DFT results

r2SCAN+D3(BJ) predicts that NbSnS4 (space group P2/m) has an avg. NN distance at the Sn site (6 neighbors) of 2.586 Å.